Simulation summary

* ZnHfS2O [Cc]: HSE06 calculated Eg 2.26 eV
* Zr5N2 [C2/c]: r2SCAN (remark: the crystal is unstable) energy released on reaction with solid magnesium 0.16 eV per Mg atom